DFT results

When hexagonal InPt2Dy (space group P63/mmc, No. 194) is calculated with r²SCAN, the electric field gradient (EFG) Vzz at indium nuclei is 16.0 ×10²¹ V/m², the asymmetry parameter of the electric field gradient at In is 0.00, the unsigned quadrupole coupling constant (QCC) of In is 299 MHz and the highest In NQR frequency is 49.9 MHz.
When orthorhombic ZnCe2BaP4 (space group Cmcm, No. 63) is calculated with r²SCAN+rVV10, the electric field gradient (EFG) Vzz at barium nuclei is -1.20 ×10²¹ V/m², the asymmetry parameter of the electric field gradient at Ba is 0.50, the unsigned quadrupole coupling constant (QCC) of Ba is 6.86 MHz, the highest Ba NQR frequency is 3.57 MHz, the electric field gradient (EFG) Vzz at zinc nuclei is 1.66 ×10²¹ V/m² and the asymmetry parameter of the electric field gradient at Zn is 0.31.
When orthorhombic PdNi2Si (space group Cmcm, No. 63) is calculated with r²SCAN, the electric field gradient (EFG) Vzz at nickel nuclei is -1.88 ×10²¹ V/m², the asymmetry parameter of the electric field gradient at Ni is 0.04, the unsigned quadrupole coupling constant (QCC) of Ni is 7.36 MHz, the highest Ni NQR frequency is 3.68 MHz, the electric field gradient (EFG) Vzz at palladium nuclei is -2.52 ×10²¹ V/m² and the asymmetry parameter of the electric field gradient at Pd is 0.13.
When Li2SrCoO4 (space group I-42m) is calculated with r²SCAN+U, the electric field gradient (EFG) Vzz at lithium nuclei is 0.32 ×10²¹ V/m², the asymmetry parameter of the electric field gradient at Li is 0.00, the unsigned quadrupole coupling constant (QCC) of Li is 0.310 MHz, the highest Li NQR frequency is 0.155 MHz, the electric field gradient (EFG) Vzz at strontium nuclei is -0.77 ×10²¹ V/m² and the asymmetry parameter of the electric field gradient at Sr is 0.00.
We ran r²SCAN+rVV10 on KHf2Te4 (space group C2/m) and found that its electric field gradient (EFG) Vzz at potassium nuclei is -1.76 ×10²¹ V/m², its asymmetry parameter of the electric field gradient at K is 0.30, its unsigned quadrupole coupling constant (QCC) of K is 2.57 MHz, its highest K NQR frequency is 1.30 MHz, its electric field gradient (EFG) Vzz at hafnium nuclei is -10.0 ×10²¹ V/m² and its asymmetry parameter of the electric field gradient at Hf is 0.08.
When tetragonal ZnCo2Ti5Zr2 (space group P4/mbm, No. 127) is calculated with r²SCAN, the electric field gradient (EFG) Vzz at zirconium nuclei is 5.96 ×10²¹ V/m², the asymmetry parameter of the electric field gradient at Zr is 0.43, the unsigned quadrupole coupling constant (QCC) of Zr is 25.4 MHz, the highest Zr NQR frequency is 7.36 MHz, the electric field gradient (EFG) Vzz at cobalt nuclei is 7.23 ×10²¹ V/m² and the asymmetry parameter of the electric field gradient at Co is 0.26.
When tetragonal Rh2Y2Ca (space group P4/mbm, No. 127) is calculated with r²SCAN, the electric field gradient (EFG) Vzz at calcium nuclei is 4.23 ×10²¹ V/m², the asymmetry parameter of the electric field gradient at Ca is 0.00, the unsigned quadrupole coupling constant (QCC) of Ca is 4.17 MHz, the highest Ca NQR frequency is 0.894 MHz, the electric field gradient (EFG) Vzz at yttrium nuclei is 4.54 ×10²¹ V/m² and the asymmetry parameter of the electric field gradient at Y is 0.03.
When C9H11O3N (space group P1) is calculated with r²SCAN+rVV10, the electric field gradient (EFG) Vzz at nitrogen nuclei is -6.20 ×10²¹ V/m², the asymmetry parameter of the electric field gradient at N is 0.36, the unsigned quadrupole coupling constant (QCC) of N is 3.06 MHz and the highest N NQR frequency is 2.57 MHz.
When LaGaAl2 (space group Amm2) is calculated with r²SCAN, the electric field gradient (EFG) Vzz at gallium nuclei is 0.96 ×10²¹ V/m², the asymmetry parameter of the electric field gradient at Ga is 0.87, the unsigned quadrupole coupling constant (QCC) of Ga is 3.98 MHz and the highest Ga NQR frequency is 2.23 MHz.
When trigonal V2FrSbO8 (space group P-3, No. 147) is calculated with r²SCAN, the electric field gradient (EFG) Vzz at francium nuclei is 7.20 ×10²¹ V/m², the asymmetry parameter of the electric field gradient at Fr is 0.00, the electric field gradient (EFG) Vzz at vanadium nuclei is -1.99 ×10²¹ V/m², the asymmetry parameter of the electric field gradient at V is 0.00, the unsigned quadrupole coupling constant (QCC) of V is 2.50 MHz and the highest V NQR frequency is 0.537 MHz.
We ran r²SCAN on hexagonal GaZr2N (space group P63/mmc, No. 194) and found that its electric field gradient (EFG) Vzz at zirconium nuclei is 1.97 ×10²¹ V/m², its asymmetry parameter of the electric field gradient at Zr is 0.00, its unsigned quadrupole coupling constant (QCC) of Zr is 8.40 MHz, its highest Zr NQR frequency is 2.52 MHz, its electric field gradient (EFG) Vzz at gallium nuclei is -16.0 ×10²¹ V/m² and its asymmetry parameter of the electric field gradient at Ga is 0.00.
We ran r²SCAN on hexagonal In3ZnPt2Y3 (space group P-62m, No. 189) and found that its electric field gradient (EFG) Vzz at indium nuclei is -10.9 ×10²¹ V/m², its asymmetry parameter of the electric field gradient at In is 0.56, its unsigned quadrupole coupling constant (QCC) of In is 204 MHz and its highest In NQR frequency is 33.1 MHz.
We ran r²SCAN on Pt6CuSn (space group Fm-3m) and found that its electric field gradient (EFG) Vzz at copper nuclei is 0.00 ×10²¹ V/m² and its electric field gradient (EFG) Vzz at tin nuclei is 0.00 ×10²¹ V/m².
When Sr5Ag2Ga (space group I4/mcm) is calculated with r²SCAN, the electric field gradient (EFG) Vzz at silver nuclei is -5.31 ×10²¹ V/m² and the asymmetry parameter of the electric field gradient at Ag is 0.62.
When monoclinic TaTiYO6 (space group P21/c, No. 14) is calculated with r²SCAN, the electric field gradient (EFG) Vzz at yttrium nuclei is -4.01 ×10²¹ V/m², the asymmetry parameter of the electric field gradient at Y is 0.50, the electric field gradient (EFG) Vzz at titanium nuclei is -3.45 ×10²¹ V/m², the asymmetry parameter of the electric field gradient at Ti is 0.20, the unsigned quadrupole coupling constant (QCC) of Ti is 20.6 MHz and the highest Ti NQR frequency is 4.40 MHz.
When tetragonal ordered Ta0.5Nb2.5Ir (space group P-4m2, No. 115) is calculated with r²SCAN, the electric field gradient (EFG) Vzz at tantalum nuclei is 14.4 ×10²¹ V/m², the asymmetry parameter of the electric field gradient at Ta is 0.00, the unsigned quadrupole coupling constant (QCC) of Ta is 1108 MHz and the highest Ta NQR frequency is 237 MHz.
When Mg3Co2Ga3 (space group Pnma) is calculated with r²SCAN, the electric field gradient (EFG) Vzz at cobalt nuclei is 3.40 ×10²¹ V/m², the asymmetry parameter of the electric field gradient at Co is 0.35, the unsigned quadrupole coupling constant (QCC) of Co is 34.5 MHz and the highest Co NQR frequency is 7.31 MHz.
We ran r²SCAN on orthorhombic FeCr3Ta4 (space group Pmmm, No. 47) and found that its electric field gradient (EFG) Vzz at iron nuclei is 1.90 ×10²¹ V/m² and its asymmetry parameter of the electric field gradient at Fe is 0.19.
When hexagonal VNbAg2S4 (space group P-6m2, No. 187) is calculated with r²SCAN, the electric field gradient (EFG) Vzz at vanadium nuclei is 3.72 ×10²¹ V/m², the asymmetry parameter of the electric field gradient at V is 1, the unsigned quadrupole coupling constant (QCC) of V is 4.68 MHz and the highest V NQR frequency is 0.896 MHz.
When DyRu2P2 (space group I4/mmm) is calculated with r²SCAN, the electric field gradient (EFG) Vzz at ruthenium nuclei is 0.33 ×10²¹ V/m², the asymmetry parameter of the electric field gradient at Ru is 0.00, the unsigned quadrupole coupling constant (QCC) of Ru is 3.68 MHz, the highest Ru NQR frequency is 1.10 MHz, the electric field gradient (EFG) Vzz at phosphorus nuclei is 3.94 ×10²¹ V/m² and the asymmetry parameter of the electric field gradient at P is 0.00.
We ran r²SCAN on MgRhIrO6 (space group P-31c) and found that its electric field gradient (EFG) Vzz at oxygen nuclei is 8.70 ×10²¹ V/m², its asymmetry parameter of the electric field gradient at O is 0.08, its unsigned quadrupole coupling constant (QCC) of O is 5.39 MHz and its highest O NQR frequency is 1.61 MHz.
We ran r²SCAN on rhombohedral Al2AgMgY4 (space group R-3m, No. 166) and found that its electric field gradient (EFG) Vzz at aluminum nuclei is -0.04 ×10²¹ V/m², its asymmetry parameter of the electric field gradient at Al is 0.00, its unsigned quadrupole coupling constant (QCC) of Al is 0.144 MHz and its highest Al NQR frequency is 0.043 MHz.
When monoclinic InRhBa (space group C2/m, No. 12) is calculated with r²SCAN, the electric field gradient (EFG) Vzz at indium nuclei is 15.9 ×10²¹ V/m², the asymmetry parameter of the electric field gradient at In is 0.38, the unsigned quadrupole coupling constant (QCC) of In is 296 MHz and the highest In NQR frequency is 48.7 MHz.
We ran r²SCAN on hexagonal In3Fe2Zr3 (space group P-62m, No. 189) and found that its electric field gradient (EFG) Vzz at zirconium nuclei is 6.98 ×10²¹ V/m², its asymmetry parameter of the electric field gradient at Zr is 0.11, its unsigned quadrupole coupling constant (QCC) of Zr is 29.7 MHz, its highest Zr NQR frequency is 8.90 MHz, its electric field gradient (EFG) Vzz at iron nuclei is -3.39 ×10²¹ V/m² and its asymmetry parameter of the electric field gradient at Fe is 0.00.
We ran r²SCAN+rVV10 on monoclinic Sn2Au3Sb2 (space group C2/m, No. 12) and found that its electric field gradient (EFG) Vzz at tin nuclei is -5.58 ×10²¹ V/m², its asymmetry parameter of the electric field gradient at Sn is 0.24, its electric field gradient (EFG) Vzz at antimony nuclei is 10.3 ×10²¹ V/m², its asymmetry parameter of the electric field gradient at Sb is 0.46, its unsigned quadrupole coupling constant (QCC) of Sb is 135 MHz and its highest Sb NQR frequency is 39.1 MHz.
When rhombohedral ZnCu3Si (space group R-3m, No. 166) is calculated with r²SCAN, the electric field gradient (EFG) Vzz at copper nuclei is -1.94 ×10²¹ V/m², the asymmetry parameter of the electric field gradient at Cu is 0.43, the unsigned quadrupole coupling constant (QCC) of Cu is 10.3 MHz, the highest Cu NQR frequency is 5.32 MHz, the electric field gradient (EFG) Vzz at zinc nuclei is 6.11 ×10²¹ V/m² and the asymmetry parameter of the electric field gradient at Zn is 0.00.
We ran r²SCAN on Pd4Ag4Au (space group I4/mmm) and found that its electric field gradient (EFG) Vzz at palladium nuclei is 0.85 ×10²¹ V/m², its unsigned quadrupole coupling constant (QCC) of Pd is 13.5 MHz, its highest Pd NQR frequency is 4.04 MHz, its electric field gradient (EFG) Vzz at silver nuclei is 1.62 ×10²¹ V/m² and its asymmetry parameter of the electric field gradient at Ag is 0.20.
We ran r²SCAN on hexagonal InNbTiC (space group P-6m2, No. 187) and found that its electric field gradient (EFG) Vzz at titanium nuclei is 2.03 ×10²¹ V/m², its asymmetry parameter of the electric field gradient at Ti is 0.00, its unsigned quadrupole coupling constant (QCC) of Ti is 12.2 MHz, its highest Ti NQR frequency is 2.60 MHz, its electric field gradient (EFG) Vzz at niobium nuclei is 4.35 ×10²¹ V/m² and its asymmetry parameter of the electric field gradient at Nb is 0.00.
When monoclinic U3Ba2S8 (space group C2/m, No. 12) is calculated with r²SCAN+rVV10, the electric field gradient (EFG) Vzz at barium nuclei is -5.16 ×10²¹ V/m², the asymmetry parameter of the electric field gradient at Ba is 0.05, the unsigned quadrupole coupling constant (QCC) of Ba is 29.4 MHz and the highest Ba NQR frequency is 14.7 MHz.
We ran r²SCAN on tetragonal CrSiSe2F (space group P4/mmm, No. 123) and found that its electric field gradient (EFG) Vzz at selenium nuclei is 24.1 ×10²¹ V/m², its asymmetry parameter of the electric field gradient at Se is 0.67, its electric field gradient (EFG) Vzz at fluorine nuclei is 16.4 ×10²¹ V/m² and its asymmetry parameter of the electric field gradient at F is 0.00.
We ran r²SCAN on La2AlSn (space group Amm2) and found that its electric field gradient (EFG) Vzz at aluminum nuclei is 1.63 ×10²¹ V/m², its asymmetry parameter of the electric field gradient at Al is 0.92, its unsigned quadrupole coupling constant (QCC) of Al is 5.77 MHz, its highest Al NQR frequency is 1.55 MHz, its electric field gradient (EFG) Vzz at tin nuclei is -7.35 ×10²¹ V/m² and its asymmetry parameter of the electric field gradient at Sn is 0.73.
When NbV4W5 (space group P4/mmm) is calculated with r²SCAN, the electric field gradient (EFG) Vzz at niobium nuclei is -0.02 ×10²¹ V/m².